Calculations on TiVAl5Si (P4/mmm) with DFT-r2SCAN yield a volume of the conventional unit cell (Z = 1) of 117.3 Å³ and a volume per atom of 14.66 Å³. With DFT-r2SCAN, we obtain for SrFeNiAs$_2$ (#119) a unit-cell volume (Z = 2) of 189.7 Å³. With DFT-PBE, we obtain for TaNbP$_2$ (#187) a cell volume of 77.57 Å³, a number of formula units Z of 1 and a volume per atom of 19.39 Å³. With DFT-PBEsol, we obtain for cubic perovskite strontium ferrate(IV) (#221) a unit cell volume (5 atoms) of 54.68 Å³. With DFT-HSE06, we obtain for Rh$_2$CuAl$_3$ (#123) a volume of the unit cell of 78.74 Å³ and a number of atoms in the cell of 6. With DFT-r2SCAN, we obtain for BiCuPtS3 (P212121) a volume of the unit cell of 485.3 Å³ and a number of formula units Z of 4. Calculations on dichromium carbide (#60) with DFT-r2SCAN yield a conventional cell volume of 126.7 Å³ and a number of formula units Z of 4. Calculations on MgCd$_2$SSe$_2$ (#156) with DFT-PBEsol yield a cell volume (6 atoms) of 124.4 Å³. With r2SCAN+SOC, we obtain for Hf$_4$TaC$_5$ (#87) a unit cell volume (Z = 2) of 242.6 Å³. With DFT-PBEsol, we obtain for ordered Hg$_{0.25}$Zn$_{0.75}$S$_{0.75}$Se$_{0.25}$ (#156) a volume of the conventional unit cell of 171.1 Å³, a number of atoms in the cell of 8 and a volume per atom of 21.39 Å³. Calculations on Co$_2$FeSi (#225) with DFT-r2SCAN yield a conventional cell volume of 175.7 Å³ and a number of formula units Z of 4. Calculations on Hg$_2$ZnTe$_3$ (#119) with Stillinger-Weber (force field) yield a volume of the conventional unit cell (12 atoms) of 381.7 Å³ and a volume per atom of 31.81 Å³. With DFT-HSE06, we obtain for Sc$_3$NiCu$_2$ (#65) a unit cell volume of 201.7 Å³, a number of formula units Z of 2 and a volume per atom of 16.81 Å³. With EAM (force field), we obtain for W$_4$Ni$_3$ (#191) a volume of the conventional unit cell of 99.67 Å³ and a number of atoms in the cell of 7. With PET-OMAD-S+D3(BJ) (machine-learned potential), we obtain for rubidium tetrachloroaurate (#14) a volume of the conventional unit cell (Z = 4) of 646.8 Å³ and a volume per atom of 26.95 Å³. Calculations on InBPAs (#156) with PET-OMAD-S (machine-learned potential) yield a conventional cell volume of 76.25 Å³ and a number of atoms in the cell of 4. Calculations on CsRbTe$_2$ (#26) with DFT-PBEsol yield a unit-cell volume of 323.7 Å³ and a number of formula units Z of 2. Calculations on KReF6 (R-3m) with SevenNet-l3i5 (machine-learned potential) yield a volume of the conventional unit cell (hexagonal axes, Z = 3) of 401.0 Å³ and a volume per atom of 16.71 Å³. Calculations on Na$_2$ZnSiSe$_4$ (#5) with DFT-r2SCAN yield a cell volume V of 392.5 Å³, a number of atoms in the cell of 16 and a volume per atom of 24.53 Å³. With DFT-PBE, we obtain for CoAgCu$_2$ (#123) a cell volume of 53.10 Å³ and a number of formula units Z of 1. Calculations on W2VSi6 (Fmmm) with DFT-PBE yield a volume of the conventional unit cell (Z = 4) of 485.2 Å³. With MACE-MPA-0 (machine-learned potential), we obtain for W$_3$Pt (#221) a unit cell volume (4 atoms) of 62.90 Å³ and a volume per atom of 15.72 Å³. Calculations on Ag2PbGeCl6 (R3) with SevenNet-0 (machine-learned potential) yield a volume of the unit cell (hexagonal axes, 30 atoms) of 865.9 Å³. With DFT-HSE06, we obtain for Hf2Fe2IrRhIn2 (P-4m2) a conventional cell volume of 127.0 Å³ and a number of atoms in the cell of 8.